DFT (PBE) predicts that SrAl2PbO6 in R32 has a conventional cell volume (hexagonal axes, Z = 3) of 331.2 Å³.